r2SCAN with HSE06 band edges predicts that B vacancy in LiBO2 [I-42d] (in the growth that favours it most) has a charge-state -3 formation energy (EF at the VB maximum) of 14.35 eV.

PET-MAD-S 1.6 (machine-learned potential) gives β-MoB2 [R-3m] (at 2.5 GPa) a softest optical mode frequency at q = 0 (negative if unstable) of 185.1 cm-1.

r2SCAN gives orthorhombic LaPd5Sn2 [Immm, #71] a DOS(EF) (with SOC) of 0.49 per eV per atom.

r2SCAN+rVV10 predicts that orthorhombic BaCuSb2Te4 [Cmcm, #63] has a principal component of the electric field gradient at the barium site of -3.60 ×10²¹ V/m², an electric field gradient asymmetry η at the barium nucleus of 0.66, a magnitude of e²qQ/h at the Ba site of 20.5 MHz, a highest zero-field quadrupole resonance frequency of the Ba nuclei of 11.0 MHz, a principal component of the electric field gradient at the copper site of -2.75 ×10²¹ V/m² and an electric field gradient asymmetry η at the copper nucleus of 0.12.

HSE06 predicts that layered perovskite calcium pyroniobate [P21, #4] has an electronic contribution to the dielectric constant of 4.18, a refractive index of 2.04, a birefringence magnitude of 0.098, a reflectance R (hν < Eg) of 0.118 and an electronic polarizability αe of 17.2 Å³ per formula unit. Measurements on Ca2Nb2O7 (P21) find a refractive index of 2.16 (single crystal, middle principal value).

r2SCAN gives rhombohedral MgPd4Sn2 [R-3m, #166] a Bader partial charge averaged over Mg sites of 1.61 e, a Bader partial charge averaged over Pd sites of -0.68 e and a Bader partial charge averaged over Sn sites of 0.55 e.

PET-MAD-S 1.6+D3(BJ) (machine-learned potential) gives monoclinic BiSAt [P21/m, #11] (+4.5% strain along the [100] axis, no transverse cell relaxation) a softest optical mode frequency at q = 0 (negative if unstable) of 33.30 cm-1.

r2SCAN with HSE06 band edges gives O on Br's site in NdBi2O4Br [P4/mmm] (in the growth that favours it most) a charge-state -1 formation energy (EF at the VB maximum) of 2.76 eV.

r2SCAN gives a cubic YMn7O12(110) slab [Im-3, #204] (2 O termination above O) a work function φ of 4.97 eV.

r2SCAN gives monoclinic Ba4Ag3Au [Pm, #6] an elastic shear modulus of 12.2 GPa, an E of 31.8 GPa, a Poisson ratio (ν) of 0.30, a calculated density of 6.27 g cm⁻³, a hydrostatic bulk modulus of 25.8 GPa and an elastic anisotropy (universal index) of 0.17.

r2SCAN+U predicts that trigonal Ba3CoSb2O9 [P-3m1, #164] (calculated at 300 K) has a lattice thermal conductivity κL in the a direction of 4.7 W m⁻¹ K⁻¹, a b-axis lattice thermal conductivity of 4.7 W m⁻¹ K⁻¹ and a phonon thermal conductivity parallel to c of 4.2 W m⁻¹ K⁻¹.

HSE06 gives the (11-20) surface of Ti2PtAgAl2 [P-6m2] (8.8 Å film) a calculated band gap Eg of 0.00 eV.

r2SCAN gives a cubic MgSc2O4(100) slab [Fd-3m, #227] a surface energy of 1.30 J/m^2.

r2SCAN gives hexagonal MgTi4SnC2 [P-6m2, #187] an electronic density of states at the Fermi level N(EF) of 0.35 per eV per atom.

r2SCAN predicts that tetragonal Y5Ni2Bi [I4/mcm, #140] has a mean linear thermal expansivity at 100 K of 13.4 ppm/K, a mean linear thermal expansivity at 200 K of 15.4 ppm/K, a mean linear thermal expansivity at 400 K of 16.2 ppm/K, a mean linear thermal expansivity at 500 K of 16.5 ppm/K and a mean linear thermal expansivity at 700 K of 16.8 ppm/K.

r2SCAN predicts that CaHfO3 [R-3] has a bulk modulus K of 142 GPa.

HSE06 gives monoclinic Li2AgF6 [P21/c, #14] a calculated band gap Eg of 2.21 eV.

HSE06 gives Pb vacancy in PbTi2O6 [C2/m] (remark: further charges may be stable) an E(+4/0) - E_VBM of 1.30 eV, an E_CBM - E(+4/0) of 0.92 eV, an E(0/-4) - E_VBM of 1.89 eV and an E_CBM - E(0/-4) of 0.33 eV.

r2SCAN predicts that Nb8Ga [Fmmm] has a principal component of the electric field gradient at the gallium site of -1.00 ×10²¹ V/m², an electric field gradient asymmetry η at the gallium nucleus of 0.95, a magnitude of e²qQ/h at the Ga site of 4.15 MHz and a highest zero-field quadrupole resonance frequency of the Ga nuclei of 2.37 MHz.

r2SCAN+rVV10 predicts that monoclinic copper(II) tetracyanoborate (CuB2C8N8) [C2/m, #12] has an asymptotic Curie temperature of -0.21 K.

r2SCAN gives orthorhombic LaWFe11 [Imm2, #44] a single-crystal elastic constant C11 of 249 GPa, a single-crystal elastic constant C12 of 86.6 GPa, a single-crystal elastic constant C13 of 81.7 GPa, a single-crystal elastic constant C22 of 223 GPa, a single-crystal elastic constant C23 of 66.8 GPa and a single-crystal elastic constant C33 of 240 GPa.

r2SCAN+rVV10 gives francisite-type BiCu3O2(SeO3)2I (calculated at 300 K) a κ_lat of 2.0 W m⁻¹ K⁻¹, a lattice thermal conductivity without isotope scattering of 2.0 W m⁻¹ K⁻¹, a lattice thermal conductivity of a polycrystal with 100 nm grains of 1.6 W m⁻¹ K⁻¹, a phonon thermal diffusivity of 0.91 mm²/s, a constant-volume heat capacity of 2.20 MJ/(m³ K) and a heat-capacity-weighted anharmonic linewidth-to-frequency ratio in percent of 2.8.

r2SCAN+rVV10 with HSE06 band edges gives a fluorine substitutional on tellurium in monoclinic Zn3Te2Se [Cc, #9] (4a position (0.38, 0.08, 0.14), optimal growth conditions for forming this defect) a charge-state +1 formation energy (EF at the VB maximum) of 0.54 eV, a charge-state 0 formation energy (EF at the VB maximum) of 2.47 eV, a charge-state -1 formation energy (EF at the VB maximum) of 3.25 eV, a charge-state -2 formation energy (EF at the VB maximum) of 5.75 eV and a charge-state -3 formation energy (EF at the VB maximum) of 8.16 eV.

BLYP+D3 predicts that Mg4CdHgSe6 [P1] (remark: doubtful) has a hole effective mass mh* harmonically averaged over directions of 0.429 m_0.